Computed values

1. Bi1 Lu1 O8 P1 Y1 in I-4m2: HSE06+BSE (remark: doubtful) binding energy of the first direct exciton 0.724 eV, lowest bright exciton energy 2.329 eV